Computed values

formula & space group & method & remark & result \\
\hline
NaLi$_{3}$(NO$_{3}$)$_{4}$ & R32 & DFT-r2SCAN & - & Li NQCC (absolute value) 0.018 MHz; max. NQR freq. (Li) 0.010 MHz \\
Ni$_{2}$VAl intermetallic & Fm-3m & DFT-r2SCAN & - & magnetization M 0.00 μB/atom \\
crystalline Nb$_{3}$Mo electrode on HfO$_{2}$, with 4.5 interfacial O atoms per nm² & - & r2SCAN with HSE06 band edges & a learned potential made the glass; doubtful & p-type barrier height 3.893 eV \\
francium lanthanum sulfide FrLaS$_{2}$ & R-3m & r2SCAN+rVV10 & - & principal component of the electric field gradient at the sulfur site 0.32 ×10²¹ V/m²; asymmetry parameter η of the S EFG tensor 0.00; S NQCC (absolute value) 0.540 MHz; max. NQR freq. (S) 0.270 MHz \\